Within the study of a defect (r2SCAN+rVV10, along one configuration coordinate), a P dopant on a S site in α-As4S4 is found to have a defect's Huang-Rhys factor of 24.4 and a room-temperature width of the acceptor's emission band of 0.39 eV.